double perovskite Ba₂MgUO₆, (100) surface, on: anion | r2SCAN | anion-site hydrogen adsorption energy ΔE_ads -0.42 eV